Crystal & Symmetry & System & Functional & Remark & Result \\
\hline
orthorhombic tungsten digermanide (WGe$_{2}$) & Pnma & evaluated at temperature T = 600 K & r2SCAN & metallic, and in good metals electrons carry most of the heat; by r2SCAN, their part is 20 W/(m K) at 300 K; the lattice part leaves out scattering by electrons, so may be too high & κ$_{lat}$ (a axis) 7.0 W/m-K; b-axis lattice thermal conductivity 10 W/m-K; κ$_{L}$ along c 8.2 W/m-K \\
cubic Nb$_{6}$FeRu & Pm$\bar{3}$ & - & PBEsol & - & calculated bandgap energy 0.00 eV \\
CsCl-type ThTe(100)/tetragonal Sr$_{2}$TiO$_{4}$(001) & - & - & r2SCAN+rVV10 & this method failed a lab check: work of separation & separation work 2.19 J m-2 \\
monoclinic Sc$_{4}$Si$_{2}$C & C2/m & - & r2SCAN & - & shear elastic modulus 64.7 GPa; tensile modulus 160 GPa; Poisson's ratio 0.24; ρ 3.37 g/cm³; incompressibility K 100 GPa; universal anisotropy 1.2 \\
tetragonal Ta$_{3}$Ni & P4/mmm & - & HSE06 & - & lowest ω$_{opt}$(Γ) (< 0 if imaginary) 104.6 1/cm \\
trigonal BaCu$_{2}$GeSe$_{4}$ & P3$_{1}$21 & - & r2SCAN+rVV10 and r2SCAN & - & max. thickness-shear k² 0.1 %; largest thin-film piezoelectric coefficient e$_{31}$,f 0.07 C m⁻²; maximum thin-film energy harvesting figure of merit 0.04 GPa \\
trigonal LaZrSbO$_{6}$ & P312 & - & r2SCAN & - & electron effective mass m* 0.63 m₀ \\
tetragonal Hf$_{2}$In$_{5}$ & P4/mbm & - & r2SCAN & - & free-carrier plasma frequency 3.4 eV; Fermi-surface rms of the electron group velocity 0.49 ×10⁶ m/s; ω$_{log}$ 12 meV; α²F(ω)/ω-weighted RMS phonon energy 14 meV; λ⟨(ħω)²⟩ 53 meV²; energy below which phonons contribute 50% of the EPC constant λ 13 meV \\